{"compound": "InIr2Y", "space_group": "Fm-3m, #225", "method": "r2SCAN meta-GGA", "heat of formation [eV atom⁻¹]": -0.6}
{"compound": "LaZr2Zn9", "space_group": "R-3m", "method": "r2SCAN meta-GGA", "heat of formation [eV atom⁻¹]": -0.4}
{"compound": "Sn2SrP2", "space_group": "P-3m1, #164", "method": "r2SCAN meta-GGA", "heat of formation [eV atom⁻¹]": -0.6}
{"compound": "Nd2Zn3P4", "space_group": "P63/mmc", "method": "r2SCANh", "heat of formation [eV atom⁻¹]": -1.0}
{"compound": "ReMoS2Te2", "space_group": "Cm, #8", "system": "sheet, layer number N = 1", "method": "r2SCAN+rVV10", "remark": "doubtful: it includes the strain energy of another functional's geometry", "heat of formation [eV atom⁻¹]": -0.3}
{"compound": "BeKBr3", "space_group": "Immm, #71", "method": "r2SCAN+rVV10", "heat of formation [eV atom⁻¹]": -1.5}
{"compound": "SrO", "space_group": "P6_3/mmc, #194", "method": "r2SCAN meta-GGA", "heat of formation [eV atom⁻¹]": -2.9, "measured": "SrO (Fm-3m): formation enthalpy -141.1 kcal/mol (298 K)"}
{"compound": "WBaSiN4", "space_group": "I-4, #82", "method": "DFT (PBE)", "heat of formation [eV atom⁻¹]": -0.8}
{"compound": "CoLi2CsH6", "space_group": "Cmmm, #65", "method": "DFT (PBE)", "heat of formation [eV atom⁻¹]": -0.3}
{"compound": "Co4Fe3Ti", "space_group": "P4/mmm, #123", "method": "r2SCAN meta-GGA", "heat of formation [eV atom⁻¹]": -0.2}
{"compound": "LaCaSrN2", "space_group": "P3m1, #156", "method": "r2SCAN meta-GGA", "heat of formation [eV atom⁻¹]": -1.1}
{"compound": "InPd2Ho", "space_group": "Fm-3m, #225", "method": "r2SCAN meta-GGA", "heat of formation [eV atom⁻¹]": -0.9}
{"compound": "Si4SnGe3", "space_group": "Fmm2", "method": "DFT (PBE)", "heat of formation [eV atom⁻¹]": 0.1}
{"compound": "Ga2Pt2Y", "space_group": "I4/mmm, #139", "method": "DFT (PBE)", "heat of formation [eV atom⁻¹]": -0.9}
{"compound": "Zn2AuGd", "space_group": "Fm-3m, #225", "method": "r2SCAN meta-GGA", "heat of formation [eV atom⁻¹]": -0.5}
{"compound": "MnP-type MoAs", "space_group": "Pnma, #62", "method": "DFT (PBE)", "heat of formation [eV atom⁻¹]": -0.2}
{"compound": "Hf5CuTe2", "space_group": "I4/mcm", "method": "r2SCAN+rVV10", "heat of formation [eV atom⁻¹]": -0.4}
{"compound": "Na2S2", "space_group": "Cmce", "method": "r2SCAN meta-GGA", "heat of formation [eV atom⁻¹]": -1.0, "measured": "Na2S2 (P-62m): formation enthalpy -397 kJ/mol (298 K)"}
{"compound": "LaCu3SbS2", "space_group": "Ama2", "method": "r2SCAN meta-GGA", "heat of formation [eV atom⁻¹]": -0.7}
{"compound": "Mg2PbF6", "space_group": "P-31m, #162", "method": "r2SCAN+rVV10", "heat of formation [eV atom⁻¹]": -3.4}
{"compound": "Ca3C3S", "space_group": "Aem2", "method": "BEEF-vdW", "heat of formation [eV atom⁻¹]": -0.7}
{"compound": "PdCoTl2F6", "space_group": "P4/mmm, #123", "method": "r2SCANh", "heat of formation [eV atom⁻¹]": -2.0}
{"compound": "AlPt4Si", "space_group": "P4/mmm, #123", "method": "r2SCAN meta-GGA", "heat of formation [eV atom⁻¹]": -0.9}
{"compound": "MoCuS2", "space_group": "Pc, #7", "method": "r2SCAN meta-GGA", "heat of formation [eV atom⁻¹]": -0.5}